r2SCAN+U predicts that barium copper iridium oxide (Ba2CuIr3O12) (space group P-1) has a calculated electronic band gap E_g with SOC included of 0.00 eV.

hybrid DFT (HSE06) gives LaO(O2) (space group Cmcm) a calculated electronic band gap E_g with SOC included of 1.39 eV.

r2SCAN+rVV10 gives barium bismuth arsenide (Ba2BiAs2) (space group Immm) a calculated electronic band gap E_g with SOC included of 0.00 eV.

r2SCAN+rVV10 predicts that intermetallic BaAgInBi2 (space group I-4m2) has a calculated electronic band gap E_g with SOC included of 0.00 eV.

hybrid DFT (HSE06) predicts that scandium bismuth phosphide (Sc2BiP) (space group R-3m) has a calculated electronic band gap E_g with SOC included of 0.00 eV.

hybrid DFT (HSE06) predicts that a substitutionally disordered alloy of GeS0.104Se0.896 (space group Pnma) has a calculated electronic band gap E_g with SOC included of 1.38 eV and a calculated bandgap bowing coefficient b of -0.04 eV.

DFT (r2SCAN) gives PtAlIrO6 (space group P-31c) a calculated electronic band gap E_g with SOC included of 0.00 eV.

DFT (r2SCAN) gives intermetallic Ti5AgSn3 (space group P63/mcm) a calculated electronic band gap E_g with SOC included of 0.00 eV.

r2SCAN+rVV10 predicts that UHTeBr (space group R3m) has a calculated electronic band gap E_g with SOC included of 0.00 eV.

DFT (r2SCAN) predicts that intermetallic La3Au5Zn6 (space group Immm) has a calculated electronic band gap E_g with SOC included of 0.00 eV.

DFT (r2SCAN) gives CoHf6N4 (space group Cmcm) a calculated electronic band gap E_g with SOC included of 0.00 eV.

DFT (r2SCAN) gives intermetallic Ta3VMn4 (space group P4/mmm) a calculated electronic band gap E_g with SOC included of 0.00 eV.